{"compound": "tetragonal B2Mn5SiW2", "space_group": "P4/mbm, No. 127", "method": "r2SCAN meta-GGA", "average net Bader charge per W atom [e]": 0.64, "average net Bader charge per Mn atom [e]": 0.15, "average net Bader charge per Si atom [e]": -0.14, "average net Bader charge per B atom [e]": -0.94}
{"compound": "PaP2O6F2", "space_group": "P-3m1", "method": "r²SCAN+rVV10", "volume [Å³ per atom]": 13.8}